crystal  space group  case  method  remark  result  lab value
KIO3 (potassium iodate)  R3  -  DD-r2SCANH with spin-orbit coupling  -  calculated bandgap 5.26 eV  KIO3 (P1): optical gap 4.02 eV (single crystal, 298 K, optical absorption edge)
YZnSi  P63/mmc  -  r2SCAN+rVV10, for the best-conducting or the mean polarisation  -  lowest plasmon energy for the electric field along the most conductive direction or averaged over directions 15.01 eV  -
BaTcBr6  R-3m  -  r2SCAN+rVV10  -  mean atomic volume 30.7 Å3/atom  -
SrUO4 (strontium monouranate)  Cmmm  temperature: 300  r2SCAN  -  r2SCAN Boltzmann-transport lattice thermal conductivity κ_l along the best-conducting direction at room temperature 11.50 W/(m·K); r2SCAN phonon thermal conductivity κ_ph in the direction of poorest heat conduction at room temperature 4.46 W/(m·K); lattice thermal conductivity anisotropy κ_max/κ_min at room temperature (r2SCAN) 2.6; mean κ_lat at room temperature with no phonon–isotope scattering (r2SCAN phonon BTE) 7.18 W/(m·K); mean relative phonon linewidth at room temperature (r2SCAN) 3.1 %; four-phonon contribution to the total scattering rate of heat-carrying phonons at room temperature (BTE, r2SCAN) 13 %  -
NaCl-type tin monoarsenide  -  +2% [001] uniaxial strain  PBE  -  calculated bandgap 0.00 eV  -
Sr2MgUO6  C2/m  -  r2SCAN  -  D_calc 6.42 g/cm3; formation energy with respect to competing phases 14 meV/atom; cohesion energy 6.08 eV per atom  -
alpha-tin(II) oxide  -  -  r2SCAN  -  calculated Kane parameter E_p for the transition across the lowest direct bandgap 5.27 eV; calculated energy of the absorption threshold above the fundamental gap 1.88 eV  -
FeBe3  I4/mmm  double counting: fixed, kelvin: 600  PBEsol+DMFT at 600 K with a fixed double counting, paramagnetic  -  paramagnetic DMFT band gap 0.0 eV; m*/m_band (DMFT) 2.6; DMFT Sommerfeld coefficient C_el/T per formula unit 25.2 mJ/(mol K²); largest screened local moment along one axis from paramagnetic DMFT 0.8 μ_B; maximum DMFT instantaneous local moment √⟨m_z²⟩ 1.68 μ_B  -
ordered Mg0.75Zn0.25Te  I-42m  -  r2SCAN  -  mean atomic volume 32.5 Å3/atom  -
Li3Fe2O5  P-1  -  r2SCAN+U  the magnetic order is undecided  maximum local magnetic moment 3.93 μ_B; magnetization 0.13 T; energy of the lowest non-ferromagnetic order relative to the ferromagnetic state -34 meV per magnetic atom  -
AuAlO2  R-3m  -  the study of doping limits (r2SCAN, against HSE06's band edges)  -  p-type dopability limit above the valence band edge -1.91 eV; n-type dopability limit below the conduction-band minimum (CBM) 1.10 eV  -
Cs14Cu11O13  C2  -  r2SCAN  the magnetic order is undecided  maximum local magnetic moment 0.51 μ_B; magnetization 0.01 T; energy of the lowest non-ferromagnetic order relative to the ferromagnetic state 0.0 meV per magnetic atom  -